DFT results

Formula	Space group	System	Functional	Remark	Result	observed
titanium tungsten boride (TiWB4)	Immm, no. 71	-	r2SCAN	-	interband ε_2 averaged over 800–2500 nm 53	-
ScNi4Si	Cmmm	(041) surface, no spin	r2SCAN	-	γ_surf 2.1 J/m2	-
YNiGa intermetallic	P-6m2, no. 187	-	optPBE-vdW	-	E_form -0.6 eV atom⁻¹	-
RuCoPbO6	P312	at 8 GPa	optB88-vdW	-	average DOS within approximately ±0.2 eV of the Fermi level 0.529 states/eV per atom; spin polarization near E_F 15.66 %; largest on-site spin moment 0.458 μ_B	-
BaB2TeO6	R-3, no. 148	-	r2SCAN	-	unsigned quadrupole coupling constant (QCC) of B 2.55 MHz; highest NQR transition frequency for B 1.27 MHz; electric field gradient (EFG) V_zz at tellurium nuclei 4.46 ×10²¹ V/m²; EFG asymmetry (Te) 0.00; electric field gradient (EFG) V_zz at oxygen nuclei 7.31 ×10²¹ V/m²; EFG asymmetry (O) 1	-
strontium lanthanum tantalum oxide (Sr2LaTaO6)	C2/m, no. 12	-	HSE06+BSE	doubtful	E_b (lowest direct exciton) 0.729 eV; lowest bright exciton energy 4.851 eV; real part of the complex refractive index at 589 nm with excitonic effects 2.135	-
rhombohedral C3S	R3m, no. 160	-	r2SCAN	-	temperature derivative of thermal pressure in the a direction at 300 K 2.9 MPa/K; b-axis thermal pressure coefficient at 300 K 2.9 MPa/K; thermal pressure coefficient along the c axis at 300 K 2.7 MPa/K	-
FeH2P3O10	P21/c, no. 14	-	r2SCAN+U	-	nearest-neighbour H–O distance 0.98 Å; nearest-neighbour P–O distance 1.50 Å; nearest-neighbour Fe–O distance 1.94 Å	-
film of cubic calcium sulfide (100) on monoclinic gallium(III) selenide (010), coincidence cell 2	-	-	r2SCAN+rVV10	-	ideal work of separation 0.407 J/m2; shortest distance across the interface 2.37 Å; interfacial dipole shift -1.07 eV	-
Ta2MoSe4Te2	P3m1	-	r2SCAN+rVV10	-	a-axis length 3.475 Å; length of lattice vector c 20.73 Å	-
calcium silver selenide (CaAg2Se2)	P-3m1, no. 164	-	r2SCAN	-	E_form -1.0 eV atom⁻¹	-
calcium iridium aluminum germanide (Ca3IrAl3Ge2)	P-62m, no. 189	-	r2SCAN	-	Ca 3d projected DOS at the Fermi level (states/eV per Ca atom) 0.53; Ir 5d projected DOS at the Fermi level (states/eV per Ir atom) 0.55; Al 3p projected DOS at the Fermi level (states/eV per Al atom) 0.74; Ge 4s projected DOS at the Fermi level (states/eV per Ge atom) 0.023; Ge 4p projected DOS at the Fermi level (states/eV per Ge atom) 0.58	-
thallium uranium tungsten oxide (Tl2U3WO12)	P-1, no. 2	-	r2SCAN+U	-	density of states effective mass for electrons 29 mₑ; 300 K effective density of conduction-band states N_C 3.8e+21 cm^-3; E(next same-spin CB) − E(lowest CB) 0.00 eV; density of states effective mass of holes 26 mₑ; effective density of states in the valence band at 300 K 3.4e+21 cm^-3; ΔE to next VB (same spin) 0.02 eV	-
Ba8AsP3Br4	R-3m, no. 166	-	r2SCAN+rVV10	-	energy above the convex hull 1 meV atom⁻¹; cohesive energy 4.20 eV atom⁻¹; calculated density 4.43 g cm⁻³	-
Ba2Ni3 intermetallic	P-3m1, no. 164	-	r2SCAN+rVV10	-	calculated density 5.50 g cm⁻³; E_compound − E_competing phases 0 meV atom⁻¹; cohesive energy 3.84 eV atom⁻¹; electronic DOS g(E_F) 0.75 per eV per atom	-
rubidium holmium telluride (RbHoTe2)	R-3m, no. 166	-	r2SCAN+rVV10	-	tellurium 5p band centre (filled states only, valence band top at zero) -1.74 eV	-
MgTi2Si4O12	P1, no. 1	-	HSE06	-	theoretical band gap 2.6 eV	-
yttrium nickel indium silicide (Y2Ni4InSi3)	P-4m2, no. 115	-	r2SCAN	-	real permittivity ε′ at 633 nm -0.60; imaginary relative permittivity (2nk) at 633 nm 13	-
barium copper scandium sulfide (BaCuScS3)	Cmcm, no. 63	conduction electrons	HSE06+SOC	-	peak relaxation-time-normalized power factor at 300 K 3.9 ×10¹⁰ W/(m K² s); peak relaxation-time-normalized power factor at 600 K 11 ×10¹⁰ W/(m K² s); peak relaxation-time-normalized power factor at 900 K 20 ×10¹⁰ W/(m K² s)	-
strontium scandium arsenide (Sr3ScAs3)	Pnma, no. 62	-	r2SCAN	-	E_form -1.4 eV atom⁻¹	-
BaLaMnNbO6	P1, no. 1	-	r2SCAN+U	-	mean Ba Bader volume 21.3 Å³; mean La Bader volume 18.7 Å³; mean Mn Bader volume 9.6 Å³; mean Nb Bader volume 8.8 Å³; mean O Bader volume 13.1 Å³	-
calcium cobalt silicide (Ca3Co4Si4)	I-43m, no. 217	-	r2SCAN	-	elastic stiffness constant C11 206 GPa; elastic stiffness constant C12 67.4 GPa; elastic stiffness constant C44 58.3 GPa	-
Ba2Sr2Sn15 intermetallic	R-3m, no. 166	-	r2SCAN	-	CIELAB lightness L* 86; CIELAB a* (+ red, − green) -1; colour coordinate b* 0.00; CIE 1976 a,b chroma 1	-
magnesium niobium oxide (Mg2Nb2O7)	C2/m, no. 12	-	PET-OMAD-S (machine-learned potential)	-	minimum optical phonon frequency ω_min at the Γ point (imaginary modes negative) 10.37 cm⁻¹	-
cobalt zinc gallium silicide (Co6ZnGaSi4)	P6/mmm, no. 191	-	PBEsol	-	calculated density 6.612 g cm⁻³; avg. NN distance r_NN 2.325 Å; a-axis length 4.900 Å; length of lattice vector c 7.258 Å; average nearest-neighbor distance at the 6-coordinate Si site 2.301 Å	-
VSi2 on Si(111), with segregated S	-	-	r2SCAN	-	areal energy density of the interface 1.68 J/m2	-
GeVSe3	P21/m, no. 11	-	r2SCAN+rVV10	-	largest magnetic moment from the spin density integrated over an atomic sphere 1.79 μ_B	-
theta-aluminum(III) oxide	-	under biaxial strain of -2% in the (001) plane	PBEsol	-	minimum optical phonon frequency ω_min at the Γ point (imaginary modes negative) 182.3 cm⁻¹; mean electronic dielectric constant ε_∞ 3.206; direction-averaged n(0) 1.791	unstrained Al2O3 (corundum): refractive index = 1.768 (white sapphire); unstrained Al2O3 (phase not stated): electronic permittivity = 3.05
Ca3YZn4 intermetallic	P4/mmm, no. 123	-	r2SCAN	-	bare conduction-electron plasma energy E_p 4.80 eV; lowest of the three principal unscreened plasma energies 3.75 eV; position of the lowest plasmon resonance 11.96 eV; localised surface plasmon Q factor (−ε_1/ε_2) for 633 nm light 0.41; solar absorptance α_s (opaque) 36 %; visible light transmittance of a 10 nm film 37 %	-
Cu6ZnIn intermetallic	Pmm2, no. 25	-	r2SCAN	-	In 5p electron count per atom (filled states) 3.0; indium 5p band centre (filled states only, Fermi level at zero) -3.87 eV	-
D03 Fe3Ga	Fm-3m, no. 225	[001]–[110] shear strain: +6.75%	r2SCAN	-	minimum optical phonon frequency ω_min at the Γ point (imaginary modes negative) 180.8 cm⁻¹	-
Sr2Cu2ZnO2S2	I4/mmm, no. 139	holes	r2SCAN+SOC	-	300 K Seebeck coefficient when doped to 1e+18 carriers per cubic centimeter 522 μV/K; 300 K Seebeck coefficient when doped to 1e+19 carriers per cubic centimeter 324 μV/K; 300 K Seebeck coefficient when doped to 1e+20 carriers per cubic centimeter 129 μV/K; 300 K Seebeck coefficient when doped to 1e+21 carriers per cubic centimeter 49 μV/K	-